sodium gadolinium bismuth telluride (Na2GdBiTe4) [Cccm, orthorhombic] by r²SCAN+rVV10 → cell volume V 1012 Å³, number of atoms in the cell 32, volume per atom 31.62 Å³
indium vanadium oxide (InVO4) [Cmcm, orthorhombic] by vdW-DF-cx → unit cell volume (24 atoms) 325.0 Å³
B3AlN4 [Cm, monoclinic] by PET-OMat-S (machine-learned potential) → unit cell volume (Z = 2) 120.1 Å³, volume per atom 7.509 Å³
Ti-Nb-Be compound TiNb6Be [Pm-3, cubic] by r²SCAN → volume of the unit cell (8 atoms) 136.5 Å³, volume per atom 17.06 Å³
cubic InN by GFN1-xTB (tight binding) → cell volume V 139.3 Å³, number of formula units Z 4
spinel Cr2CoO4 [Fd-3m, cubic] by rVV10 → cell volume V (56 atoms) 588.6 Å³, volume per atom 10.51 Å³
strontium tantalum oxide (SrTa2O6) [P4/mmm, tetragonal] by r²SCAN+U → cell volume V (9 atoms) 123.2 Å³
yttrium aluminum ruthenium oxide (Y24Al7RuO48) [P1, triclinic] by r²SCAN → cell volume 1049 Å³, number of atoms in the cell 80